First-principles data

tetragonal AgAu7Al2 in I4/mmm, no. 139 / DFT (r2SCAN) / optical absorption per unit volume of a small spherical particle in water between 400 and 700 nm: 23 μm²/μm³ / optical absorption per unit volume of a small spherical particle in water between 700 and 1350 nm: 1.4 μm²/μm³
hexagonal ZrNiC in P-62m, no. 189 / DFT (r2SCAN) / optical absorption per unit volume of a small spherical particle in water between 400 and 700 nm: 11 μm²/μm³ / optical absorption per unit volume of a small spherical particle in water between 700 and 1350 nm: 5.2 μm²/μm³
trigonal CaRh2P2 in P-3m1, no. 164 / DFT (r2SCAN) / optical absorption per unit volume of a small spherical particle in water between 400 and 700 nm: 17 μm²/μm³ / optical absorption per unit volume of a small spherical particle in water between 700 and 1350 nm: 10 μm²/μm³
triclinic Mg4ZnIn5 in P-1, no. 2 / DFT (r2SCAN) / optical absorption per unit volume of a small spherical particle in water between 400 and 700 nm: 4.6 μm²/μm³ / optical absorption per unit volume of a small spherical particle in water between 700 and 1350 nm: 1.5 μm²/μm³
rhombohedral CaSc3Pd4 in R-3m, no. 166 / DFT (r2SCAN) / optical absorption per unit volume of a small spherical particle in water between 400 and 700 nm: 34 μm²/μm³ / optical absorption per unit volume of a small spherical particle in water between 700 and 1350 nm: 5.5 μm²/μm³
rhombohedral Y8SiBi3Te4 in R-3m, no. 166 / r2SCAN+rVV10 / optical absorption per unit volume of a small spherical particle in water between 400 and 700 nm: 12 μm²/μm³ / optical absorption per unit volume of a small spherical particle in water between 700 and 1350 nm: 10 μm²/μm³
LaYPd6 in P4/mmm / DFT (r2SCAN) / optical absorption per unit volume of a small spherical particle in water between 400 and 700 nm: 8.7 μm²/μm³ / optical absorption per unit volume of a small spherical particle in water between 700 and 1350 nm: 6.0 μm²/μm³
La2WN3 in Immm / DFT (r2SCAN) / optical absorption per unit volume of a small spherical particle in water between 400 and 700 nm: 18 μm²/μm³ / optical absorption per unit volume of a small spherical particle in water between 700 and 1350 nm: 8.0 μm²/μm³
trigonal V4Pt2CN in P-3m1, no. 164 / DFT (r2SCAN) / optical absorption per unit volume of a small spherical particle in water between 400 and 700 nm: 12 μm²/μm³ / optical absorption per unit volume of a small spherical particle in water between 700 and 1350 nm: 3.8 μm²/μm³
monoclinic Mg2Pd4Ag3 in C2/m, no. 12 / DFT (r2SCAN) / optical absorption per unit volume of a small spherical particle in water between 400 and 700 nm: 24 μm²/μm³ / optical absorption per unit volume of a small spherical particle in water between 700 and 1350 nm: 5.5 μm²/μm³
hexagonal Au10In3 in P6_3/m, no. 176 / DFT (r2SCAN) / optical absorption per unit volume of a small spherical particle in water between 400 and 700 nm: 21 μm²/μm³ / optical absorption per unit volume of a small spherical particle in water between 700 and 1350 nm: 1.9 μm²/μm³
hexagonal Mn3Ir in P6_3/mmc, no. 194 / DFT (r2SCAN) / optical absorption per unit volume of a small spherical particle in water between 400 and 700 nm: 12 μm²/μm³ / optical absorption per unit volume of a small spherical particle in water between 700 and 1350 nm: 4.4 μm²/μm³
orthorhombic Mg2ZrIr3 in Cmmm, no. 65 / DFT (r2SCAN) / optical absorption per unit volume of a small spherical particle in water between 400 and 700 nm: 17 μm²/μm³ / optical absorption per unit volume of a small spherical particle in water between 700 and 1350 nm: 5.6 μm²/μm³
orthorhombic Mg6Zn5Sn in Immm, no. 71 / DFT (r2SCAN) / optical absorption per unit volume of a small spherical particle in water between 400 and 700 nm: 7.6 μm²/μm³ / optical absorption per unit volume of a small spherical particle in water between 700 and 1350 nm: 1.8 μm²/μm³
tetragonal In8Se in I4/mmm, no. 139 / DFT (r2SCAN) / optical absorption per unit volume of a small spherical particle in water between 400 and 700 nm: 8.4 μm²/μm³ / optical absorption per unit volume of a small spherical particle in water between 700 and 1350 nm: 1.9 μm²/μm³
orthorhombic Ta4Ir5Ga in Pmmm, no. 47 / DFT (r2SCAN) / optical absorption per unit volume of a small spherical particle in water between 400 and 700 nm: 9.8 μm²/μm³ / optical absorption per unit volume of a small spherical particle in water between 700 and 1350 nm: 7.0 μm²/μm³